| Compound | Space group | Method | Result |
|---|---|---|---|
| SnCaBa2Te4 | P2/m | r2SCAN + spin-orbit coupling | undoped Seebeck coefficient with scattering by density of states (900 K) -849 μV/K |
| PtMg4Y | Pmma | r2SCAN | electrons outside the atoms per formula unit 0.20 |
| ScTi2Nb | P4/mmm | r2SCAN | bulk modulus 90 GPa |
| Au2PtNiBa6 | R3 | r2SCAN | states at Fermi level with spin-orbit coupling 0.45 per eV per atom |